{"compound": "ClO3STl", "space_group": "R-3m", "method": "r2SCAN", "remark": "has imaginary modes", "most negative phonon frequency [cm-1]": -34, "phonon cutoff frequency [cm-1]": 1299, "highest longitudinal-optic mode frequency at the Brillouin zone centre [cm-1]": 1299}
{"compound": "GeHfMoO6", "space_group": "P4_2nm", "method": "r2SCAN+U", "remark": "has imaginary modes", "most negative phonon frequency [cm-1]": -576, "phonon cutoff frequency [cm-1]": 814}
{"compound": "Bi2In2Se5", "space_group": "P-3m1", "method": "r2SCAN+rVV10", "remark": "has imaginary modes", "most negative phonon frequency [cm-1]": -37}
{"compound": "CrFO", "space_group": "Cmcm", "method": "r2SCAN+U+rVV10", "remark": "has imaginary modes", "most negative phonon frequency [cm-1]": -21, "phonon cutoff frequency [cm-1]": 723, "highest longitudinal-optic mode frequency at the Brillouin zone centre [cm-1]": 705}
{"compound": "proustite (Ag3AsS3)", "method": "r2SCAN", "remark": "has imaginary modes", "most negative phonon frequency [cm-1]": -18, "phonon cutoff frequency [cm-1]": 363}
{"compound": "Ag3Bi3S8Zr", "space_group": "R-3m", "method": "r2SCAN", "remark": "has imaginary modes", "most negative phonon frequency [cm-1]": -11, "phonon cutoff frequency [cm-1]": 295}
{"compound": "Ba2Nb6O21Te2", "space_group": "C2/m", "method": "r2SCAN", "remark": "has imaginary modes", "most negative phonon frequency [cm-1]": -45, "phonon cutoff frequency [cm-1]": 963, "highest longitudinal-optic mode frequency at the Brillouin zone centre [cm-1]": 962}
{"compound": "AsGa2S4", "space_group": "P4/nnc", "method": "r2SCAN", "remark": "has imaginary modes", "most negative phonon frequency [cm-1]": -32, "phonon cutoff frequency [cm-1]": 407}